Simulation summary

r2SCAN run on Sc2Mn3Si (scandium manganese silicide) in P63/mmc finished: average manganese spin moment with its induced spin polarisation included = 2.61 μ_B
r2SCAN run on FeAl2B2 (iron aluminum boride) in P4/mbm finished: average iron spin moment with its induced spin polarisation included = 0.53 μ_B